Calculated properties

r²SCAN run on Ba4SrIn5Sn (P-6m2, No. 187) finished: cell volume (11 atoms) = 390.3 Å³, volume per atom = 35.48 Å³
r²SCAN run on ScPt3Al2 (P63/mmc) finished: cell volume = 191.4 Å³, number of atoms in the cell = 12
r²SCAN run on Ru2OsO6 (P42/mnm, No. 136) finished: cell volume = 189.9 Å³, number of formula units Z = 2, volume per atom = 10.55 Å³
PBE run on wurtzite CdTe (P63mc) finished: cell volume (Z = 2) = 145.1 Å³
r²SCAN run on Sr3LaAl3TaO12 (Amm2, No. 38) finished: cell volume = 459.2 Å³, number of formula units Z = 2
PET-OMAD-S (machine-learned potential) run on A15 Nb3Sn (Pm-3n) finished: cell volume (8 atoms) = 145.4 Å³
r²SCAN run on AlIn3Ga2As6 (P1, No. 1) finished: cell volume (Z = 1) = 305.8 Å³
r²SCAN run on Ho3RuC4 (Immm) finished: cell volume = 217.1 Å³, number of atoms in the cell = 16
r²SCAN run on WTi2VC4 (R3m, No. 160) finished: cell volume (hexagonal axes, 24 atoms) = 237.0 Å³
PET-OMAD-S (machine-learned potential) run on Y3AlN (Pm-3m, No. 221) finished: cell volume = 105.7 Å³, number of atoms in the cell = 5
r²SCAN run on Ni8GeSi7 (P-1, No. 2) finished: cell volume (32 atoms) = 386.2 Å³
PBE run on Co4SiP8 (I41/a, No. 88) finished: cell volume (52 atoms) = 736.3 Å³, volume per atom = 14.16 Å³
EAM (force field) run on Ti2ZrMo2 (R-3m, No. 166) finished: cell volume (hexagonal axes, 15 atoms) = 262.3 Å³
r²SCAN+rVV10 run on Ba6SbP3 (P21/m, No. 11) finished: cell volume (20 atoms) = 795.2 Å³, volume per atom = 39.76 Å³
SevenNet-0+D3(BJ) (machine-learned potential) run on KSc2F7 (Cmmm, No. 65) finished: cell volume (20 atoms) = 285.4 Å³
PBEsol+D3(BJ) run on Be4SbAsN6 (Cm) finished: cell volume (Z = 2) = 215.8 Å³